Simulation summary

Pb₄Co₁₁Si (Pm-3m) | PBEsol+DMFT | Sommerfeld coefficient γ 66.08 mJ/(mol K²)